crystal; space group; method; remark; volume per atom [A^3/atom]
ordered Al0.25In0.75; I4/mmm; PET-MAD-S 1.6 (machine-learned potential); doubtful: it relaxed to a cell whose proportions differ from the given one's by over 8%; 23.5